## non-crystalline O0.7143Ta0.2857, C_O, averaged over sites
HSE results
remark: this method missed its lab check; a learned potential made the glass
E_vert(+1→+2) referenced to the valence band maximum: 1.98 eV
vertical (Franck–Condon) +1 → +2 transition level below the CBM: 2.91 eV
E_vert(+1→0) referenced to the valence band maximum: 4.48 eV
vertical (Franck–Condon) +1 → 0 transition level below the CBM: 0.40 eV
E_vert(0→+1) referenced to the valence band maximum: 2.11 eV
vertical (Franck–Condon) 0 → +1 transition level below the CBM: 2.77 eV

## PrCo2P2 in I4/mmm
r²SCAN results
ħω_p: 4.42 eV
Fermi velocity vF (rms): 5.00 ×10⁵ m/s
interconnect figure of merit ρλ: 12.9 ×10⁻¹⁶ Ω m²
lowest Drude plasma frequency: 4.26 eV
maximum Drude plasma frequency: 4.73 eV
figure of merit ρλ along the optimal transport axis: 11.4 ×10⁻¹⁶ Ω m²

## Au5Ag5Pt2 in C2/m, no. 12
r²SCAN results
closest Ag–Au contact distance: 2.82 angstrom
closest Ag–Ag contact distance: 2.83 angstrom
closest Pt–Au contact distance: 2.83 angstrom

## Ba3Fe3O8 in Amm2
r2SCAN+U results
DOS at EF: 0.058 per eV per atom

## Hg4SiS6 in Cc, no. 9
r²SCAN results
C44: 18.6 GPa
C55: 16.4 GPa
C66: 17.1 GPa
C15: 1.6 GPa
C25: 0.9 GPa
C35: 4.8 GPa

## NbLa2O5 in I4/m, no. 87
r²SCAN results
electric field gradient (EFG) Vzz at lanthanum nuclei: 9.09 ×10²¹ V/m²
quadrupole asymmetry parameter for lanthanum: 0.18
absolute value of the nuclear quadrupole coupling constant of lanthanum: 45.3 MHz
highest La NQR frequency: 9.67 MHz
electric field gradient (EFG) Vzz at niobium nuclei: 34.4 ×10²¹ V/m²
quadrupole asymmetry parameter for niobium: 0.00

## Al4ZnAg7 in C2/m, no. 12
r²SCAN results
C46: -13.3 GPa

## CaAlO4B in Ccc2, no. 37
HSE results
calculated electronic band gap: 6.59 eV

## Zn3Cd3S2Te4 in P3m1, no. 156, [1-100]–[0001] shear strain: +2.25%
HSE results
average nearest-neighbour interatomic distance: 2.589 angstrom
shortest Cd–neighbor distance in the first coordination shell: 2.532 angstrom
maximum first-shell Cd–neighbour separation r_max: 2.840 angstrom

## SnZrS2Se2 in P3m1, no. 156, Sb_S (next to 3 Zr), substitution level 1/8
r²SCAN results
remark: doubtful: it includes the strain energy of another functional's geometry
substitution energy E_sub: 3.25 eV

## tetragonal W5Si3
r²SCAN results
imaginary part of the interband dielectric function at 0.5 eV: 77
imaginary part of the interband dielectric function at 0.75 eV: 68
imaginary part of the interband dielectric function at 1 eV: 62
imaginary part of the interband dielectric function at 1.25 eV: 43
imaginary part of the interband dielectric function at 1.5 eV: 34
imaginary part of the interband dielectric function at 2 eV: 22

## PaPoO in P4/nmm, no. 129
r2SCAN+rVV10 results
E_form: -2.35 eV atom⁻¹